First-principles data

When Li3RaAs2 (C2/m, #12) is calculated with HSE, the calculated least direct gap is 1.19 eV, the calculated band gap with spin-orbit coupling is 0.78 eV and the calculated least direct gap with spin-orbit coupling is 1.18 eV.